When tetragonal SnAl$_{8}$ [I4/mmm] is calculated with SCAN+rVV10, the cell volume V (18 atoms) is 311.5 Å³.
When tetragonal Al$_{5}$AgCo$_{4}$ [P4/mmm] is calculated with GGA-PBEsol, the cell volume V is 121.9 Å³ and the number of atoms in the cell is 10.
We ran r2SCAN meta-GGA on orthorhombic Na$_{3}$BrI$_{2}$ [Immm] and found that its cell volume V (Z = 2) is 375.3 Å³.
We ran PET-OMAD-S (machine-learned potential) on trigonal Al$_{2}$MoNb$_{3}$C$_{2}$ [P3m1] and found that its cell volume V is 112.0 Å³ and its number of formula units Z is 1.
When monoclinic Ni$_{3}$YP$_{2}$ [C2/m] is calculated with r2SCAN meta-GGA, the cell volume V (Z = 6) is 479.5 Å³ and the volume per atom is 13.32 Å³.
We ran r2SCAN meta-GGA on orthorhombic Ti$_{3}$PN [Cmcm] and found that its cell volume V is 251.6 Å³ and its number of formula units Z is 4.
When monoclinic RuK$_{2}$Br$_{6}$ [C2/m] is calculated with r2SCAN meta-GGA, the cell volume V is 556.8 Å³ and the number of formula units Z is 2.
We ran r2SCAN meta-GGA on orthorhombic Pd$_{4}$SiGe$_{3}$ [Pmm2] and found that its cell volume V is 159.2 Å³, its number of formula units Z is 1 and its volume per atom is 19.90 Å³.